Calculated properties

Zr2Zn3In3 [Pmmm, #47] by DFT-r2SCAN -> unit cell volume 152.2 Å³, number of atoms in the cell 8, volume per atom 19.02 Å³
tetragonal LuLF by DFT (LDA) -> volume of the conventional unit cell 260.4 Å³, number of atoms in the cell 24
rocksalt scandium mononitride by DFT-PBEsol -> cell volume (Z = 4) 89.46 Å³
KTlTiF6 [P3m1, #156] by SCAN -> unit-cell volume 136.1 Å³, number of formula units Z 1
Al5GaPN2Sb3 [Cm, #8] by SevenNet-0 (machine-learned potential) -> volume of the conventional unit cell (24 atoms) 487.8 Å³
NaGdCd10O8S4 [P1] by HSEsol -> unit cell volume 441.6 Å³, number of atoms in the cell 24
RaSe3S4 [P3, #143] by r2SCAN+rVV10 -> volume of the conventional unit cell 693.1 Å³, number of formula units Z 3
ordered Cu3Sn0.5Ge0.5 [Pmm2, #25] by optB88-vdW -> unit-cell volume 115.6 Å³, number of atoms in the cell 8, volume per atom 14.45 Å³
HfZrTaTiO8 [P2, #3] by DFT-r2SCAN -> unit-cell volume 160.9 Å³, number of formula units Z 1, volume per atom 13.41 Å³
Ba8IrCu2 [C2/m, #12] by r2SCAN+rVV10 -> unit cell volume (Z = 2) 1068 Å³, volume per atom 48.56 Å³
Pb4As2S5Te2 [R-3m] by rev-vdW-DF2 -> unit cell volume (hexagonal axes) 1018 Å³, number of atoms in the cell 39
BaPbTi2O6 [Imm2, #44] by SevenNet-l3i5 (machine-learned potential) -> volume of the conventional unit cell (Z = 2) 266.5 Å³
CsCl-type thallous bromide by DFT-PBEsol -> volume of the conventional unit cell (2 atoms) 59.98 Å³, volume per atom 29.99 Å³
Zr3NiIr2Zn3 [P-62m] by DFT-r2SCAN -> unit-cell volume (9 atoms) 148.6 Å³
ordered Ta0.5Nb0.5Ge [R-3m, #166] by DFT (LDA) -> volume of the conventional unit cell (hexagonal axes) 207.9 Å³, number of atoms in the cell 12
Sc2CBi [P63/mmc, #194] by r2SCAN+rVV10 -> cell volume 148.9 Å³, number of atoms in the cell 8
Sr2GeAl7 [P-4m2, #115] by DFT-PBEsol -> unit cell volume 218.5 Å³, number of atoms in the cell 10
Ti3Nb3Ge4 [Amm2, #38] by DFT-PBEsol -> unit cell volume 319.0 Å³, number of atoms in the cell 20, volume per atom 15.95 Å³
SrPtO3 [Imma, #74] by MACE-MPA-0 (machine-learned potential) -> unit-cell volume (20 atoms) 262.8 Å³
TiWS2Se2 [P-3m1, #164] by HSE06+D3(BJ) -> volume of the unit cell 222.0 Å³, number of atoms in the cell 12
Sc7Ru3 [C2/m, #12] by DFT-r2SCAN -> unit cell volume 385.4 Å³, number of atoms in the cell 20
BaMg3O4 [Pm-3m, #221] by vdW-DF2 -> unit cell volume (Z = 1) 118.0 Å³
dihafnium selenide [P63/mmc, #194] by DFT-r2SCAN -> unit cell volume 125.3 Å³, number of formula units Z 2, volume per atom 20.88 Å³
Fr2KLaI6 [Fm-3m, #225] by r2SCAN+rVV10 -> cell volume V 2094 Å³, number of atoms in the cell 40, volume per atom 52.34 Å³